crystal, symmetry, functional, result
Ti4AsSbBi2, "P2/m, monoclinic", DFT-LDA, cell volume 162.4 Å³; number of atoms in the cell 8
tantalum niobium carbide (TaNbC2), "P-6m2, hexagonal", DFT-LDA, cell volume (4 atoms) 44.31 Å³
zinc monoantimonide, "Imm2, orthorhombic", r²SCAN+rVV10, cell volume 101.4 Å³; number of formula units Z 2
A15 Cr3Pt, -, DFT-LDA, cell volume (Z = 2) 96.29 Å³